Computed values

Q: What does PET-OMAD-S (machine-learned potential) give for Au2Ag6Bi (Immm)?
A: The unit-cell volume is 325.3 Å³ and the number of formula units Z is 2.

Task: estimate the SevenNet-0 (machine-learned potential) result for In2Al2SeS3 (Cm).
Answer: unit-cell volume 456.2 Å³ and number of formula units Z 2

Task: estimate the DFT (r2SCAN) result for hafnium indium carbide MAX phase.
Answer: unit-cell volume (Z = 2) 140.2 Å³

Task: estimate the DFT (r2SCAN) result for B<sub>6</sub>AlInSb<sub>6</sub>As<sub>2</sub> (Fmm2).
Answer: unit-cell volume 1278 Å³ and number of formula units Z 4

Task: estimate the DFT (PBE) result for Nb<sub>2</sub>TaAsO<sub>10</sub> (Pm) (remark: doubtful: it relaxed to a cell whose proportions differ from the given one's by over 8%).
Answer: unit-cell volume (Z = 1) 229.8 Å³

Task: estimate the rSCAN result for cubic dirubidium telluride.
Answer: unit-cell volume 626.7 Å³ and number of atoms in the cell 12

Task: estimate the MS-B86bl result for AlIr<sub>5</sub> (P4/mmm).
Answer: unit-cell volume 86.33 Å³ and number of atoms in the cell 6

Task: estimate the DFT (r2SCAN) result for Hf3Fe4Al (R-3m).
Answer: unit-cell volume (hexagonal axes, Z = 3) 341.9 Å³

Task: estimate the hybrid DFT (HSE06) result for Cu<sub>2</sub>CdO<sub>3</sub> (Pmmn).
Answer: unit-cell volume 143.7 Å³, number of atoms in the cell 12 and volume per atom 11.98 Å³

Task: estimate the DFT (r2SCAN) result for Ge<sub>3</sub>C<sub>2</sub> (Imm2).
Answer: unit-cell volume 273.5 Å³ and number of atoms in the cell 20

Task: estimate the PET-OMat-S+D3(BJ) (machine-learned potential) result for Tc<sub>2</sub>CaO<sub>8</sub> (P-3m1).
Answer: unit-cell volume (11 atoms) 170.9 Å³ and volume per atom 15.54 Å³

Q: What does PET-MAD-S 1.6+D3(BJ) (machine-learned potential) give for WSTe (R3m)?
A: The unit-cell volume (hexagonal axes, 9 atoms) is 191.4 Å³.

Q: What does PBE+D3 give for CuSiO<sub>3</sub>·H<sub>2</sub>O (R-3)?
A: The unit-cell volume (hexagonal axes) is 1447 Å³ and the number of atoms in the cell is 144.

Task: estimate the r²SCAN+U result for Ti<sub>2</sub>FeNiO<sub>6</sub> (P-1).
Answer: unit-cell volume 207.4 Å³ and number of atoms in the cell 20

Q: What does DFT (r2SCAN) give for Zr<sub>3</sub>Hf<sub>2</sub>N<sub>6</sub> (P-3m1)?
A: The unit-cell volume is 133.4 Å³ and the number of formula units Z is 1.

Q: What does optB88-vdW give for Tc2Al (I4/mmm)?
A: The unit-cell volume is 85.90 Å³, the number of atoms in the cell is 6 and the volume per atom is 14.32 Å³.